AsF3GaH2O4Rb in #15; r2SCAN; centre of the most intense infrared absorption band 3197 1/cm; absolute infrared intensity of the most intense band 4068 km/mol; total IR intensity 7811 km/mol; maximum polar-mode LO frequency ω_LO 3281 1/cm
B4O12Sc3Y in #2; r2SCAN; centre of the most intense infrared absorption band 1212 1/cm; absolute infrared intensity of the most intense band 5609 km/mol; total IR intensity 21282 km/mol; maximum polar-mode LO frequency ω_LO 1382 1/cm